Simulation summary

With r2SCAN+rVV10, we obtain for cubic La6PrTe8 (Fm-3m) (remark: 4f moments left out) a net magnetisation of 0.00 μB per formula unit.
Calculations on orthorhombic PdNi2 (Immm) with AM05 yield a net magnetisation of 1.74 μB per formula unit.
With r2SCAN, we obtain for tetragonal La2Ni4AlSi3 (P-4m2) a net magnetisation of 0.00 μB per formula unit.
With HSE06+D3(BJ), we obtain for trigonal Ti2VS4Te2 (P3m1) (remark: another spin order may be lower) a net magnetisation of 1.08 μB per formula unit.
Calculations on MgSb2O6 (P42/mnm) with r2SCAN yield a net magnetisation of 0.00 μB per formula unit.
Calculations on hexagonal EuHgPb (P6_3mc) with LDA (remark: other calculations of this phase find no net moment) yield a net magnetisation of 6.98 μB per formula unit.
Calculations on triclinic FeSb2O6 (P1) with r2SCAN+U yield a net magnetisation of 0.00 μB per formula unit.
Calculations on rhombohedral GdMn3V4O12 (R-3) with r2SCAN+U yield a net magnetisation of 27.0 μB per formula unit.
Calculations on La6Zn5Ge (Cmmm) with r2SCAN yield a net magnetisation of 0.00 μB per formula unit.
Calculations on tetragonal SrPt2AuB (P4mm) with r2SCAN yield a net magnetisation of 0.00 μB per formula unit.
With r2SCAN+U, we obtain for trigonal KCaPuCl6 (P-31c) a net magnetisation of 5.00 μB per formula unit.
Calculations on monoclinic Ca5P8 (C2/m) with r2SCAN yield a net magnetisation of 0.00 μB per formula unit.
With r2SCAN, we obtain for tetragonal Pt3Cd4Ga2 (I4/mmm) a net magnetisation of 0.00 μB per formula unit.
With LDA, we obtain for L12 Ni3Fe (Pm-3m) a net magnetisation of 4.65 μB per formula unit.
With PBEsol+U, we obtain for CuAgCoBr4 (I-4) (remark: another spin order may be lower) a net magnetisation of 3.00 μB per formula unit.
Calculations on orthorhombic Co3PdMn2 (Amm2) with HSE06 (remark: another spin order may be lower) yield a net magnetisation of 12.96 μB per formula unit.
Calculations on trigonal Al2Ti3Si2O13 (P312) with r2SCAN yield a net magnetisation of 0.00 μB per formula unit.
Calculations on Pb3Mn2Ge4O14 (P321) with r2SCAN (remark: another spin order may be lower) yield a net magnetisation of 8.00 μB per formula unit.
With r2SCAN, we obtain for BeGe2B2O8 (I41/acd) a net magnetisation of 0.00 μB per formula unit.
Calculations on rhombohedral LuCuO2 (R-3m) with r2SCAN+U yield a net magnetisation of 0.00 μB per formula unit.
Calculations on orthorhombic InGa2AlSb4 (Pmn2_1) with r2SCAN+rVV10 yield a net magnetisation of 0.00 μB per formula unit.
With r2SCAN, we obtain for orthorhombic europium(II) metaborate (Fdd2) (remark: the magnetic order is undecided) a net magnetisation of 7.0 μB per formula unit.
With r2SCAN, we obtain for indium monoantimonide a net magnetisation of 0.00 μB per formula unit.
Calculations on monoclinic C12H14CuO7P2 (C2/c) with r2SCAN+rVV10 yield a net magnetisation of 0.00 μB per formula unit.